{"formula": "Zr₂Sn₃S₅Se₅", "sg": "#156", "case": "V_Se× defect (site 1 of 5), 45-atom cell", "xc": "HLE16", "theoretical widest gap near the Fermi level [eV]": 0.377, "theoretical gap between filled and empty levels [eV]": 0.377}